DFT results

| crystal | space group | functional | remark | result |
|---|---|---|---|---|
| cubic PbTiO3 | Pm-3m | TPSS | - | unit-cell volume 61.15 Å³; number of formula units Z 1 |
| SrPt<sub>4</sub>Ga<sub>2</sub> | P4<sub>2</sub>/mnm | MACE-MPA-0 (machine-learned potential) | - | unit-cell volume 253.8 Å³; number of atoms in the cell 14 |
| TaGeAs | P4/nmm | r2SCAN meta-GGA | - | unit-cell volume 101.7 Å³; number of atoms in the cell 6 |
| YH<sub>2</sub>Cl | P6/mmm | DFT (PBEsol) | - | unit-cell volume 64.82 Å³; number of formula units Z 1 |
| SrCuGa<sub>2</sub>Sn | Imm2 | DFT-LDA | - | unit-cell volume (Z = 2) 203.6 Å³; volume per atom 20.36 Å³ |
| BaSr<sub>9</sub>Be<sub>4</sub>Ti<sub>2</sub>N<sub>12</sub> | P2<sub>1</sub>/m | r2SCAN meta-GGA | - | unit-cell volume 938.0 Å³; number of atoms in the cell 56 |
| CaLa<sub>5</sub>Au<sub>6</sub> | Immm | MACE-MPA-0 (machine-learned potential) | - | unit-cell volume (Z = 2) 639.7 Å³ |
| HfWS<sub>4</sub> | C2/m | rev-vdW-DF2 | - | unit-cell volume 233.8 Å³; number of atoms in the cell 12 |
| Pd | Fm-3m | DFT (PBEsol) | - | unit-cell volume (4 atoms) 58.46 Å³ |
| HfNb<sub>5</sub>C<sub>3</sub>N<sub>3</sub> | Cm | DFT (PBEsol) | - | unit-cell volume (24 atoms) 263.2 Å³ |
| Li<sub>3</sub>Zn<sub>2</sub>SbO<sub>6</sub> | C2/m | r2SCAN meta-GGA | - | unit-cell volume 230.4 Å³; number of atoms in the cell 24; volume per atom 9.600 Å³ |
| In<sub>2</sub>BiSbS<sub>4</sub> | P2/m | r2SCAN+SOC | - | unit-cell volume 195.5 Å³; number of atoms in the cell 8 |
| NaCu2NbS4 | Ama2 | r2SCAN+rVV10 | - | unit-cell volume (32 atoms) 717.8 Å³ |
| magnesium sulfate (MgSO<sub>4</sub>) | I4<sub>1</sub>/amd | SevenNet-0+D3(BJ) (machine-learned potential) | - | unit-cell volume 242.9 Å³; number of formula units Z 4 |
| ThCr2Si2-type KNi<sub>2</sub>Se<sub>2</sub> | I4/mmm | DFT (PBE) | - | unit-cell volume 205.3 Å³; number of formula units Z 2 |
| Ti2Mo | C2/m | EAM (force field) | doubtful | unit-cell volume 100.8 Å³; number of atoms in the cell 6 |